Computed values

Within r²SCAN+rVV10, the potassium magnesium zinc selenide K₂MgZn₂Se₄ in C2/m, monoclinic is found to have a distance to the next valence band of 0.06 eV.
Within r²SCAN+rVV10, the titanium niobium sulfide TiNbS₄ in C2/m, monoclinic is found to have a permittivity at 633 nm (ε1) of 2.8 and a permittivity at 633 nm (ε2) of 11.
Within DFT-r2SCAN, intermetallic Ba₂PdPt₃In₄ in P4̄m2, tetragonal is found to have a states at Fermi level with spin-orbit coupling of 0.56 per eV per atom.
Within r²SCAN+rVV10, CsSmGeS4 in P212121 is found to have an elastic constant (C44) of 10.8 GPa, an elastic constant (C55) of 6.7 GPa and an elastic constant (C66) of 14.8 GPa.
ThCr2Si2-type BaRh2As2 in I4/mmm (+2% uniaxial strain along [001]) was studied in DFT (LDA), where its density of states within about 0.2 eV of the Fermi level equals 0.680 states/eV per atom.
Within DFT-r2SCAN, the calcium copper gold arsenide Ca₂Cu₃AuAs₄ in P4̄m2, tetragonal is found to have an electrons per atom (filled shells, As 4p) of 4.2 and a band centre from the Fermi level (filled shells, As 4p) of -3.69 eV.
Within DFT-r2SCAN, the barium indium osmium oxide Ba₂InOsO₆ in Fm3̄m, cubic is found to have a mean Bader charge (Ba) of 1.59 e, a mean Bader charge (In) of 2.03 e, a mean Bader charge (Os) of 2.32 e and a mean Bader charge (O) of -1.26 e.
P-type transport in yttrium scandium indium selenide Y₂ScIn₃Se₆ in C2/m, monoclinic was studied in r²SCAN + SOC (remark: The undoped crystal's own electrons and holes change the coefficient by 10 μV/K or more up to 10¹⁸ per cm³ at 900 K, and the second set's often at heavier doping and lower temperature too. Those values hang on the gap, and on giving electrons and holes the same relaxation time. r2SCAN usually makes a gap too narrow. HSE06 gives these bands a gap of 0.95 eV), where its Seebeck coefficient at 600 K (doping 1e+18 per cm³) equals 404 μV/K, its Seebeck coefficient at 600 K (doping 1e+19 per cm³) equals 219 μV/K and its Seebeck coefficient at 600 K (doping 1e+20 per cm³) equals 76 μV/K.